DFT results

CsKIn2F6 (Pc)
functional: r2SCAN+rVV10
ΔEf: -2.77 eV atom⁻¹

TaNi9Si2 (P4/mmm)
functional: r2SCAN
ΔEf: -0.39 eV atom⁻¹

AuY2Si3 (No. 70)
functional: r2SCAN
ΔEf: -0.85 eV atom⁻¹

ScSbS3 (R3m)
functional: vdW-DF-cx
ΔEf: -1.11 eV atom⁻¹

SnInRbCl4 (No. 107)
functional: r2SCAN+rVV10
ΔEf: -1.40 eV atom⁻¹

Ti6Rh7Al16 (Fm-3m)
functional: HSE06
remark: doubtful: it includes the strain energy of another functional's geometry
ΔEf: -0.89 eV atom⁻¹

CuFe3 (No. 225)
functional: r2SCAN
remark: doubtful: it includes the strain energy of another functional's geometry
ΔEf: 0.16 eV atom⁻¹

In6ScY5 (No. 71)
functional: r2SCAN
ΔEf: -0.58 eV atom⁻¹

Ga2FeZr6 (No. 189)
functional: r2SCAN
ΔEf: -0.35 eV atom⁻¹

PdPt2La3Mg3 (No. 189)
functional: rVV10
remark: doubtful: it includes the strain energy of another functional's geometry
ΔEf: -0.82 eV atom⁻¹

spinel Cr2ZnSe4
functional: r2SCANh
ΔEf: -0.94 eV atom⁻¹

Rh9Mn2Cr (No. 123)
functional: r2SCAN
ΔEf: -0.20 eV atom⁻¹

ω-Al7Cu2Rh
functional: r2SCAN
ΔEf: -0.40 eV atom⁻¹

K2WO2F4 (C2/m)
functional: SCAN+rVV10
ΔEf: -2.75 eV atom⁻¹

Al4ThC4 (No. 87)
functional: r2SCAN
ΔEf: -0.33 eV atom⁻¹

Al3CuLa4 (No. 123)
functional: r2SCAN
ΔEf: -0.30 eV atom⁻¹

Al4AuRh5 (No. 123)
functional: r2SCAN
ΔEf: -0.92 eV atom⁻¹

FeSi2C6P6 (P-31m)
functional: rVV10
ΔEf: 1.03 eV atom⁻¹

K (potassium) (No. 63)
functional: r2SCAN
ΔEf: 0.00 eV atom⁻¹

MnTiCaP2 (No. 119)
functional: r2SCAN
remark: doubtful: it relaxed to a cell whose proportions differ from the given one's by over 8%
ΔEf: -1.03 eV atom⁻¹

A15 V3Si (Pm-3n)
functional: r2SCAN
ΔEf: -0.51 eV atom⁻¹
observed: formation enthalpy = -36 kcal/mol (298 K)

Al5V (No. 182)
functional: r2SCAN
ΔEf: -0.17 eV atom⁻¹

Ca2Os3B5 (C2)
functional: r2SCAN
ΔEf: -0.44 eV atom⁻¹

Na2Si2S5 (No. 63)
functional: r2SCAN+rVV10
ΔEf: -1.06 eV atom⁻¹